Q: What does HSEsol give for V2MoSe6 (P1, no. 1) (P1 order) (remark: doubtful: it includes the strain energy of another functional's geometry)?
A: The ΔE vs. C2/m order is 7.311 meV atom⁻¹.